Computed values

| Formula | Symmetry | System | Functional | Remark | Result |
|---|---|---|---|---|---|
| pyrite-type PdSe₂ | - | - | r²SCAN | - | unscreened plasma energy of free electrons 3.50 eV; lowest plasmon 19.92 eV; sunlight absorbed by an opaque piece 47 %; daylight through a 10 nm film 35 %; mean interband ε2 from 800 to 2500 nm 30 |
| MnRh₂S₄ | Fd3̄m, no. 227 | - | r²SCAN | - | bulk over shear modulus 2.48; longitudinal sound speed 5.56 km/s; transverse sound speed 2.85 km/s; mean sound speed 3.19 km/s; Debye temperature 363 K; minimum lattice thermal conductivity 0.91 W/(m K) |
| HfIn₄Mg₃ | C2/m, no. 12 | Zn atom occupying an In lattice site, substituted fraction x = 1/16 | N12 | doubtful: it includes the strain energy of another functional's geometry | substitution energy 0.05 eV |
| tetragonal HfO₂(100) on top of loellingite FeAs₂(010), fit 2 | - | - | r2SCAN+rVV10 | - | work of separation 0.443 J/m²; shortest distance across 1.83 Å; interface dipole -1.84 eV |